Simulation summary

| Crystal | Symmetry | System | Method | Remark | Result |
|---|---|---|---|---|---|
| SrZnTeO5 | C2/c | - | DFT (PBEsol) | - | minimum optical phonon frequency ω_min at the Γ point (imaginary modes negative) 47.74 cm^-1 |
| Sr(OH)2·H2O | No. 26 | - | r2SCAN+rVV10 | - | E_above_hull 0.0 meV/atom; cohesive energy (E_coh) 4.16 eV/atom; mass per unit volume 3.16 g/cm3 |
| Ba2Bi2O2S3 | No. 12 | 300 K | r2SCAN+rVV10 | - | a-axis lattice thermal conductivity 1.4 W/mK; lattice thermal conductivity along the b axis 2.9 W/mK; lattice thermal conductivity along the c axis 1.2 W/mK |
| ordered CuIn0.5Al0.5SeS | No. 5 | holes | r2SCAN + SOC | The undoped crystal's own electrons and holes change the coefficient by 10 μV/K or more up to 10¹⁸ per cm³ at 900 K, and the second set's often at heavier doping and lower temperature too. Those values hang on the gap, and on giving electrons and holes the same relaxation time. r2SCAN usually makes a gap too narrow. HSE06 gives these bands a gap of 1.71 eV | Seebeck coefficient (1e+18 cm⁻³ doping, 600 K) 742 μV/K; Seebeck coefficient (1e+19 cm⁻³ doping, 600 K) 544 μV/K; Seebeck coefficient (1e+20 cm⁻³ doping, 600 K) 348 μV/K; Seebeck coefficient (1e+21 cm⁻³ doping, 600 K) 167 μV/K |
| Y3Rh2AgIn3 | P-62m | - | r2SCAN meta-GGA | - | superconducting energy gap 0.060 meV; London penetration depth λ_L 57 nm; ξ 1200 nm; γ (with electron-phonon mass enhancement) 17 mJ/(K² mol of formula units); electronic density of states N(E_F) for both spin directions 0.57 per eV per atom; free-carrier plasma frequency 4.2 eV |
| BaAgInF6 | P312 | - | r2SCAN meta-GGA | - | mean Bader effective charge Q_B of Ag 0.78 e; mean Bader effective charge Q_B of Ba 1.77 e; mean Bader effective charge Q_B of In 2.19 e; mean Bader effective charge Q_B of F -0.79 e |
| MgSe2O5 | No. 60 | Li_i, at the chemical potential limit most favorable to the defect | r2SCAN with HSE06 band edges | further charges may be stable | defect formation enthalpy with the Fermi energy at midgap 1.53 eV |
| RhPdCu3 | No. 8 | - | r2SCAN meta-GGA | - | interband imaginary permittivity ε″ at 0.5 eV 128; interband imaginary permittivity ε″ at 0.75 eV 79; interband imaginary permittivity ε″ at 1 eV 60; interband imaginary permittivity ε″ at 1.25 eV 45; interband imaginary permittivity ε″ at 1.5 eV 32; interband imaginary permittivity ε″ at 2 eV 20 |